Simulation summary

r2SCAN run on La3Fe2Si4 in Amm2 (remark: the magnetic order is undecided) finished: total magnetic moment = 0.00 μB per formula unit
r2SCAN+rVV10 run on Mg3VIn8Sn4As16 in Cm, No. 8 finished: total magnetic moment = 0.00 μB per formula unit
r2SCAN run on BaLuHO2 in P1, No. 1 finished: total magnetic moment = 0.00 μB per formula unit
r2SCAN run on Fe2ReOsO8 in P2_1/m, No. 11 (remark: another spin order may be lower) finished: total magnetic moment = 7.01 μB per formula unit